First-principles data

tetragonal PbTa₄ (P4/nmm) by r²SCAN → net magnetic moment 0.00 μB/formula unit
Sr4Al6O12Te (I-43m) by r²SCAN → net magnetic moment 0.00 μB/formula unit
rhombohedral GaSc₂ZnCuO₆ (R3m) by r²SCAN → net magnetic moment 0.00 μB/formula unit
SrRuFeB2 (I-4m2) by r²SCAN (remark: another spin order may be lower) → net magnetic moment 1.97 μB/formula unit
hexagonal cadmium bromide (P6₃mc) by r2SCAN+rVV10 → net magnetic moment 0.00 μB/formula unit
rhombohedral ErPr₃O₆ (R-3) by r²SCAN (remark: 4f moments left out) → net magnetic moment 0.00 μB/formula unit
Ba2ZrMnO6 (Fm-3m) by PBEsol+SOC (remark: not the ground state) → net magnetic moment 3.00 μB/formula unit
rhombohedral CaMnB₂O₆ (R-3) by r2SCAN+U → net magnetic moment 0.00 μB/formula unit
trigonal AlIn₂Ni₂ (P-3m1) by GGA-PBEsol → net magnetic moment 0.00 μB/formula unit
cubic GaGd₃O (Pm-3m) by PBEsol+SOC (remark: other calculations of this phase find no net moment) → net magnetic moment 20.90 μB/formula unit
triclinic Cu₂SrBa₃Se₄ (P1) by r²SCAN → net magnetic moment 0.00 μB/formula unit
monoclinic potassium tetrafluorocuprate(II) (P2₁/c) by r2SCAN+D3(BJ) → net magnetic moment 1.00 μB/formula unit
trigonal InNiCsCl₆ (P312) by r2SCAN+U+rVV10 → net magnetic moment 2.00 μB/formula unit
Na7Fe6O13 (R-3) by r2SCAN+U (remark: the magnetic order is undecided) → net magnetic moment 11.00 μB/formula unit
orthorhombic Bi₂VK₄ (Cmcm) by GGA-PBE → net magnetic moment 0.00 μB/formula unit
LiBe4In4Al5Si6N20 (Pc) by HSE → net magnetic moment 0.00 μB/formula unit
monoclinic Li₃Fe₃Se₄ (Cm) by GGA-PBEsol (remark: not the ground state) → net magnetic moment 10.70 μB/formula unit
tetragonal SnAu₂Gd₂ (P4/mbm) by HSE (remark: other calculations of this phase find no net moment) → net magnetic moment 14.48 μB/formula unit
LiNiSi2 (Fm-3m) by r²SCAN → net magnetic moment 0.00 μB/formula unit
trigonal Au₃AcBa₂Si₃ (P3m1) by r2SCAN+rVV10 → net magnetic moment 0.00 μB/formula unit
Sc4IrCo (P4/mmm) by BLYP (remark: another spin order may be lower) → net magnetic moment 0.58 μB/formula unit
rhombohedral CrNiO₃ (R3) by GGA-PBE (remark: another spin order may be lower) → net magnetic moment 0.99 μB/formula unit
ScNiSi2 (Cmcm) by r²SCAN → net magnetic moment 0.00 μB/formula unit
rhombohedral YbSiF₆ (R-3m) by r²SCAN → net magnetic moment 0.00 μB/formula unit